Computed values

Sc6In5Al (space group Cmmm) was studied in DFT (r2SCAN), where its calculated energy gap equals 0.00 eV.
Within DFT (r2SCAN), NaNd2IrO6 (space group P21/c) (at 300 K) is found to have a cubic anharmonic force as a percentage of the harmonic force at classical thermal displacements of 17, a percent of heat-carrying phonon scattering due to four-phonon processes of 5 and a Wigner coherence term as a percentage of total κ_L of 10.
Within DFT (r2SCAN), CuFeCr4Se4S4 (space group F-43m, cubic) is found to have a phonon contribution to the Helmholtz free energy (T = 50 K) of 39 meV per atom, a phonon contribution to the Helmholtz free energy (T = 100 K) of 36 meV per atom, a phonon contribution to the Helmholtz free energy (T = 200 K) of 21 meV per atom, a phonon contribution to the Helmholtz free energy (T = 298 K) of -4 meV per atom, a phonon contribution to the Helmholtz free energy (T = 600 K) of -122 meV per atom and a phonon contribution to the Helmholtz free energy (T = 1000 K) of -337 meV per atom.
MgHf2Zr3 (space group P4/mmm, tetragonal) was studied in DFT (r2SCAN), where its elastic stiffness C11 equals 159 GPa, its elastic stiffness C12 equals 30.0 GPa, its elastic stiffness C13 equals 64.8 GPa, its elastic stiffness C33 equals 79.8 GPa, its elastic stiffness C44 equals 58.8 GPa and its elastic stiffness C66 equals 28.7 GPa.
C2H9AsN4O4S (space group P-1, triclinic) was studied in r2SCAN+rVV10 shifted to the HSE06 gap, where its direct optical absorption onset E_onset at 1 μm⁻¹ equals 4.60 eV, its calculated optical absorption onset relative to E_g equals 0.07 eV, its direct optical absorption onset E_onset at 10 μm⁻¹ equals 4.64 eV, its direct optical absorption coefficient α at λ = 589 nm equals 0.00 per μm and its theoretical maximum power conversion efficiency of a 0.5 μm thick solar cell from direct absorption equals 0.0 %.
YbRu4B4 (space group I4_1/acd, tetragonal) was studied in DFT (r2SCAN), where its total magnetic moment per atom equals 0.00 μB per atom.
SrZn3O4 (space group Pmn2_1, orthorhombic) was studied in DFT (r2SCAN), where its ΔH_f equals -1.94 eV atom⁻¹.
Ba3Rh2In4 (space group C2/m, monoclinic) was studied in DFT (r2SCAN), where its interband contribution to ε_2 at 0.5 eV equals 58, its interband contribution to ε_2 at 0.75 eV equals 42, its interband contribution to ε_2 at 1 eV equals 34, its interband contribution to ε_2 at 1.25 eV equals 24, its interband contribution to ε_2 at 1.5 eV equals 19 and its interband contribution to ε_2 at 2 eV equals 14.
T-YTaO4 (space group I41/a) was studied in DFT (r2SCAN) (remark: has imaginary modes), where its most negative phonon frequency equals -23 cm-1 and its phonon cutoff frequency equals 837 cm-1.
Ca6Pd2Ag (space group P-31m, trigonal) was studied in r2SCAN with the coupling to phonons, where its r2SCAN electronic specific heat coefficient γ, including any spin-orbit correction equals 16.41 mJ/(mol K²).
HfSi3C4 (space group P-4m2) was studied in DFT (PBEsol), where its cell volume per atom equals 11.6 Å³/atom.
Within DFT (r2SCAN), MgRh2Ge (space group Fm-3m, cubic) is found to have a partial DOS of Rh 4d states at E_F per eV and Rh atom of 0.36, a partial DOS of Ge 4s states at E_F per eV and Ge atom of 0.024 and a partial DOS of Ge 4p states at E_F per eV and Ge atom of 0.24.